compound & theory & conventional cell volume (12 atoms) [Å³] & volume per atom [Å³] \\
\hline
fluorite HfO$_2$ & DFT-PBEsol & 128.6 & 10.72 \\